First-principles data

ZnLaAsO in R3̄m by DFT (r2SCAN) => conventional cell volume (hexagonal axes, Z = 6) 467.7 Å³, volume per atom 19.49 Å³
Zn₃CoLa₄ in P4/mmm by DFT (r2SCAN) => conventional cell volume (8 atoms) 205.1 Å³
ordered Sc₁.₅Al₀.₅N in P6₃/mmc by DFT (r2SCAN) => conventional cell volume 174.4 Å³, number of atoms in the cell 12
CuBr in P3₁21 by rev-vdW-DF2 => conventional cell volume 133.2 Å³, number of formula units Z 3